Computed values

We ran PBE+D3(BJ) on wurtzite gallium mononitride and found that its cell volume is 46.68 Å³, its number of formula units Z is 2 and its volume per atom is 11.67 Å³.
When ScCuSnS3 (P21/m) is calculated with DFT-HSE06, the cell volume is 240.4 Å³ and the number of atoms in the cell is 12.
When NbNiRhAl3 (I4/mmm) is calculated with DFT-PBEsol, the cell volume is 331.3 Å³ and the number of formula units Z is 4.
We ran r²SCAN+D4 on Au4TeI2 (C2/m) and found that its cell volume (Z = 4) is 878.9 Å³.
When CuBe2GaS4 (I-42m) is calculated with DFT-HSE06, the cell volume is 264.2 Å³ and the number of formula units Z is 2.
We ran DFT (LDA) on ZrTiSb (P4/nmm) and found that its cell volume (6 atoms) is 117.2 Å³.
We ran DFT-r2SCAN on Nb7B2C6 (P-3m1) and found that its cell volume is 162.6 Å³ and its number of atoms in the cell is 15.
We ran DFT-PBEsol on copper indium oxide (P3m1) and found that its cell volume is 54.49 Å³, its number of atoms in the cell is 4 and its volume per atom is 13.62 Å³.
We ran CHGNet 0.3.0 (machine-learned potential) on high-temperature hexagonal caesium copper trichloride and found that its cell volume is 278.7 Å³ and its number of formula units Z is 2.
When chalcopyrite BeCN2 (I-42d) is calculated with DFT-r2SCAN, the cell volume (16 atoms) is 97.94 Å³.
We ran DFT-PBEsol on TiIr2PtSi4 (Pm) and found that its cell volume is 118.8 Å³, its number of formula units Z is 1 and its volume per atom is 14.85 Å³.
When LaMg (Cmcm) is calculated with DFT-r2SCAN, the cell volume (8 atoms) is 255.7 Å³.
When NaCu2AsSe4 (P-42m) is calculated with AM05, the cell volume (Z = 1) is 190.4 Å³.
When double perovskite Ba2ScNbO6 is calculated with MACE-MPA-0 (machine-learned potential), the cell volume (40 atoms) is 577.4 Å³.
When Zr3TiN4 (R-3m) is calculated with DFT-r2SCAN, the cell volume (hexagonal axes) is 274.3 Å³, the number of atoms in the cell is 24 and the volume per atom is 11.43 Å³.
When CaTiIrGa (F-43m) is calculated with SCAN, the cell volume is 260.9 Å³, the number of formula units Z is 4 and the volume per atom is 16.31 Å³.